Compound & Space group & System & Theory & Remark & Result \\
\hline
Y2PdGa & No. 225 & La on the Y site (La(Y)), 1 in 16 & SG4 & - & electronic density of states near the Fermi level (within about 0.4 eV) 0.692 states/eV per atom \\
Y6BiAs2S3 & P-1 & neutral S vacancy (site 2 of 2), 36-atom cell & r²SCAN & - & electronic density of states near the Fermi level (within about 0.4 eV) 0.344 states/eV per atom \\
Zn2Y6Ga3Si & I4mm & on the lattice of Mg2Y6Ga3Si & HSE12+SOC & - & electronic density of states near the Fermi level (within about 0.4 eV) 0.391 states/eV per atom \\
Ti3CrAl2C2 & No. 156 & - & HSE06 & doubtful: the cell isn't fully relaxed & electronic density of states near the Fermi level (within about 0.4 eV) 0.315 states/eV per atom \\
Ca3Pd2 & P4/mbm & neutral N interstitial, 30-atom cell & r²SCAN & - & electronic density of states near the Fermi level (within about 0.4 eV) 0.373 states/eV per atom \\
ZrTi2N & No. 65 & neutral missing Zr atom (v(Zr)), 36-atom cell & PBEsol & - & electronic density of states near the Fermi level (within about 0.4 eV) 0.696 states/eV per atom \\
NbCu2 & No. 194 & - & PBEsol & - & electronic density of states near the Fermi level (within about 0.4 eV) 1.085 states/eV per atom; modulus of rigidity (Hill average) 79.26 GPa; Hill Young's modulus EH 208.3 GPa; C11 289.1 GPa; C12 143.7 GPa; C13 125.9 GPa \\
Au6In5 & No. 12 & -4.5% uniaxial strain along [100] & HSE06 & - & electronic density of states near the Fermi level (within about 0.4 eV) 0.282 states/eV per atom; energy relative to the unstrained structure 10.39 meV per atom; σ (uniaxial, tension positive) -3.351 GPa \\
BaEuZn4Si3Ge & Cm & 2 + 2 superlattice & r²SCAN & - & electronic density of states near the Fermi level (within about 0.4 eV) 0.415 states/eV per atom; spin polarization P close to the Fermi level 60.21 %; largest single-site spin moment (m_max) 6.884 μB \\
HfZrNi4 & No. 164 & - & rev-vdW-DF2 & - & electronic density of states near the Fermi level (within about 0.4 eV) 0.998 states/eV per atom \\
Mn2Pd3Ag4Au2 & No. 12 & spins alternating (001) planes & PBEsol & - & electronic density of states near the Fermi level (within about 0.4 eV) 0.419 states/eV per atom; largest single-site spin moment (m_max) 4.061 μB; energy relative to the FM-initialized state 25.20 meV per Mn atom \\
In5AlP2As4 & P4mm & +2% uniaxial strain along [110], other dimensions held & HSE06 & - & electronic density of states near the Fermi level (within about 0.4 eV) 0.357 states/eV per atom \\
La3Pt3Bi4 & I-43d & - & rVV10 & - & electronic density of states near the Fermi level (within about 0.4 eV) 0.799 states/eV per atom \\
La5InTe4 & I4/m & neutral Te vacancy, 30-atom cell & r²SCAN+D4 & - & electronic density of states near the Fermi level (within about 0.4 eV) 0.556 states/eV per atom \\
ScCo2C & No. 180 & at 2.5 GPa & mBEEF & - & electronic density of states near the Fermi level (within about 0.4 eV) 0.779 states/eV per atom \\
Mo12PtGe3 & Pmmm & Sn substituting for Ge (site 2 of 2), 1 in 6 & r²SCAN+SOC & - & electronic density of states near the Fermi level (within about 0.4 eV) 0.516 states/eV per atom \\